Calculated properties

* Rh6TiHf3Y2 in I4mm, No. 107: SevenNet-0 (machine-learned potential) volume of the conventional unit cell 437.0 Å³, number of formula units Z 2, volume per atom 18.21 Å³
* Sn2Mo in P6222, No. 180: DFT-PBEsol unit cell volume (18 atoms) 366.8 Å³
* Sn4Ta4TeSe3 in I4mm: DFT (LDA) unit cell volume 532.7 Å³, number of formula units Z 2, volume per atom 22.19 Å³
* GaZn2CuS4 in I-4, No. 82: DFT (r2SCAN) unit cell volume 305.3 Å³, number of atoms in the cell 16
* Rh4Sb4SeS3 in R3, No. 146: DFT-PBEsol unit-cell volume (hexagonal axes) 663.4 Å³, number of atoms in the cell 36, volume per atom 18.43 Å³
* MnFe2Ni in P4mm: PET-OMat-S (machine-learned potential) unit cell volume (Z = 1) 43.14 Å³, volume per atom 10.79 Å³
* ZnMg7O8 in P2/m, No. 10: MACE-MPA-0+D3(BJ) (machine-learned potential) unit cell volume 150.4 Å³, number of atoms in the cell 16
* ZrTa3Si4 in Pmm2: DFT-PBEsol unit-cell volume (Z = 1) 129.2 Å³, volume per atom 16.15 Å³
* half-Heusler SnAuTm: DFT (r2SCAN) volume of the unit cell 301.0 Å³, number of formula units Z 4, volume per atom 25.08 Å³
* Cs2AgCuBr6 in I4/mmm: DFT-PBEsol volume of the conventional unit cell (Z = 2) 605.1 Å³
* Sn2Pt2ScLa in P-3m1, No. 164: DFT (r2SCAN) unit-cell volume (6 atoms) 134.7 Å³
* Cd2SeTe in R3m, No. 160: DFT-PBEsol volume of the unit cell (hexagonal axes) 747.5 Å³, number of atoms in the cell 24, volume per atom 31.15 Å³